DFT results

* CuAlTeSe (space group Cc): DFT-r2SCAN maximum directional lattice thermal conductivity at 300 K from the Boltzmann transport equation with r2SCAN 7.15 W/mK, increase in κ_L from natural abundance to isotopically pure at 300 K in r2SCAN 1.25 %
* TlTaTeO6 (space group P312): DFT-r2SCAN maximum directional lattice thermal conductivity at 300 K from the Boltzmann transport equation with r2SCAN 2.99 W/mK, increase in κ_L from natural abundance to isotopically pure at 300 K in r2SCAN 0.31 %
* Gd2Si2O7 (gadolinium pyrosilicate) (space group C2/m), temperature: 300: DFT-r2SCAN (remark: without scattering by spins) maximum directional lattice thermal conductivity at 300 K from the Boltzmann transport equation with r2SCAN 8.41 W/mK, average lattice thermal conductivity κ_L at 300 K without isotope scattering (Boltzmann transport equation, r2SCAN) 6.23 W/mK, aa component of the lattice thermal conductivity tensor at 300 K (BTE with r2SCAN force constants) 8.32 W/mK, lattice thermal cond. κ_latt ∥ b (T = 300 K, r2SCAN, Boltzmann eq.) 4.20 W/mK, lattice thermal conductivity along the c axis at 300 K (BTE, r2SCAN) 5.97 W/mK
* ZnAl2SnP4 (space group I-4), temperature: 300: r2SCAN+rVV10 maximum directional lattice thermal conductivity at 300 K from the Boltzmann transport equation with r2SCAN 30.90 W/mK, average lattice thermal conductivity κ_L at 300 K without isotope scattering (Boltzmann transport equation, r2SCAN) 32.05 W/mK, four-phonon (4ph) share of scattering among the phonons responsible for heat transport at 300 K from the Peierls–Boltzmann equation in r2SCAN 6.3 %, r2SCAN BTE mean free path Λ_50 at 50% thermal conductivity accumulation at 300 K 784.8 nm, aa component of the lattice thermal conductivity tensor at 300 K (BTE with r2SCAN force constants) 30.80 W/mK, lattice thermal cond. κ_latt ∥ b (T = 300 K, r2SCAN, Boltzmann eq.) 30.80 W/mK
* Lu2Sn2O7 (lutetium stannate) (space group Fd-3m): DFT-r2SCAN maximum directional lattice thermal conductivity at 300 K from the Boltzmann transport equation with r2SCAN 2.33 W/mK
* Pb4Sn2TaSbO13 (space group P21), temperature: 300: DFT-r2SCAN maximum directional lattice thermal conductivity at 300 K from the Boltzmann transport equation with r2SCAN 1.02 W/mK, average lattice thermal conductivity κ_L at 300 K without isotope scattering (Boltzmann transport equation, r2SCAN) 0.97 W/mK, four-phonon (4ph) share of scattering among the phonons responsible for heat transport at 300 K from the Peierls–Boltzmann equation in r2SCAN 21.0 %, r2SCAN BTE mean free path Λ_50 at 50% thermal conductivity accumulation at 300 K 0.9 nm, aa component of the lattice thermal conductivity tensor at 300 K (BTE with r2SCAN force constants) 0.88 W/mK, lattice thermal cond. κ_latt ∥ b (T = 300 K, r2SCAN, Boltzmann eq.) 0.99 W/mK
* CuGaGe2P4 (space group P-42m), temperature: 300: r2SCAN+rVV10 maximum directional lattice thermal conductivity at 300 K from the Boltzmann transport equation with r2SCAN 61.38 W/mK, average lattice thermal conductivity κ_L at 300 K without isotope scattering (Boltzmann transport equation, r2SCAN) 66.62 W/mK, four-phonon (4ph) share of scattering among the phonons responsible for heat transport at 300 K from the Peierls–Boltzmann equation in r2SCAN 11.0 %, r2SCAN BTE mean free path Λ_50 at 50% thermal conductivity accumulation at 300 K 416.2 nm, aa component of the lattice thermal conductivity tensor at 300 K (BTE with r2SCAN force constants) 61.38 W/mK, lattice thermal cond. κ_latt ∥ b (T = 300 K, r2SCAN, Boltzmann eq.) 61.38 W/mK
* Mg3Ta6O11 (space group P-3m1), temperature: 300: DFT-r2SCAN maximum directional lattice thermal conductivity at 300 K from the Boltzmann transport equation with r2SCAN 18.60 W/mK, average lattice thermal conductivity κ_L at 300 K without isotope scattering (Boltzmann transport equation, r2SCAN) 17.13 W/mK, four-phonon (4ph) share of scattering among the phonons responsible for heat transport at 300 K from the Peierls–Boltzmann equation in r2SCAN 1.5 %, r2SCAN BTE mean free path Λ_50 at 50% thermal conductivity accumulation at 300 K 137.4 nm, aa component of the lattice thermal conductivity tensor at 300 K (BTE with r2SCAN force constants) 18.60 W/mK, lattice thermal cond. κ_latt ∥ b (T = 300 K, r2SCAN, Boltzmann eq.) 18.60 W/mK
* CuAsTeSe (space group P21/c), temperature: 300: r2SCAN+rVV10 maximum directional lattice thermal conductivity at 300 K from the Boltzmann transport equation with r2SCAN 3.85 W/mK, average lattice thermal conductivity κ_L at 300 K without isotope scattering (Boltzmann transport equation, r2SCAN) 2.81 W/mK, four-phonon (4ph) share of scattering among the phonons responsible for heat transport at 300 K from the Peierls–Boltzmann equation in r2SCAN 11.8 %, r2SCAN BTE mean free path Λ_50 at 50% thermal conductivity accumulation at 300 K 27.9 nm, aa component of the lattice thermal conductivity tensor at 300 K (BTE with r2SCAN force constants) 0.91 W/mK, lattice thermal cond. κ_latt ∥ b (T = 300 K, r2SCAN, Boltzmann eq.) 3.85 W/mK
* Zn4Se3S (space group I-42m), temperature: 300: r2SCAN+rVV10 maximum directional lattice thermal conductivity at 300 K from the Boltzmann transport equation with r2SCAN 18.36 W/mK, average lattice thermal conductivity κ_L at 300 K without isotope scattering (Boltzmann transport equation, r2SCAN) 18.24 W/mK, four-phonon (4ph) share of scattering among the phonons responsible for heat transport at 300 K from the Peierls–Boltzmann equation in r2SCAN 15.5 %, r2SCAN BTE mean free path Λ_50 at 50% thermal conductivity accumulation at 300 K 300.7 nm, aa component of the lattice thermal conductivity tensor at 300 K (BTE with r2SCAN force constants) 17.08 W/mK, lattice thermal cond. κ_latt ∥ b (T = 300 K, r2SCAN, Boltzmann eq.) 17.08 W/mK
* Be2C (beryllium carbide) (space group Fm-3m): DFT-r2SCAN maximum directional lattice thermal conductivity at 300 K from the Boltzmann transport equation with r2SCAN 108.93 W/mK
* KLuO2 (space group R-3m), temperature: 300: DFT-r2SCAN maximum directional lattice thermal conductivity at 300 K from the Boltzmann transport equation with r2SCAN 13.08 W/mK, average lattice thermal conductivity κ_L at 300 K without isotope scattering (Boltzmann transport equation, r2SCAN) 10.18 W/mK, four-phonon (4ph) share of scattering among the phonons responsible for heat transport at 300 K from the Peierls–Boltzmann equation in r2SCAN 8.4 %, r2SCAN BTE mean free path Λ_50 at 50% thermal conductivity accumulation at 300 K 34.8 nm, aa component of the lattice thermal conductivity tensor at 300 K (BTE with r2SCAN force constants) 13.08 W/mK, lattice thermal cond. κ_latt ∥ b (T = 300 K, r2SCAN, Boltzmann eq.) 13.08 W/mK